DFT results

Formula, Space group, Theory, Conventional cell volume [Å³], Number of atoms in the cell
K4OBr2, I4/mmm, r²SCAN, 436.8, 14